Calculated properties

Compound & Space group & Functional & Remark & Result \\
\hline
TlAgHgBr$_{4}$ & P2$_{1}$/m & r2SCAN+rVV10 & - & energy above hull 52 meV/atom; cohesive energy 2.33 eV/atom; density 6.71 g/cm³; formation energy with spin-orbit coupling -0.562 eV/atom \\
Sc$_{8}$CO$_{3}$N$_{3}$ & R$\bar{3}$m & DFT-r2SCAN & - & mean interband ε2 from 800 to 2500 nm 11 \\
K$_{2}$MgHfSe$_{4}$ & P2/m & r2SCAN+rVV10 & - & mean Bader basin volume (K) 20.8 Å³; mean Bader basin volume (Mg) 6.2 Å³; mean Bader basin volume (Hf) 13.5 Å³; mean Bader basin volume (Se) 35.9 Å³ \\
Pt(111) coating on Li$_{2}$SiO$_{3}$(100) & - & r2SCAN+rVV10 & this method failed a lab check: a work of adhesion's change between two substrates & work of separation 0.59 J/m²; work of adhesion (at most twice the metal's surface energy) 0.59 J/m²; contact angle 136 degrees \\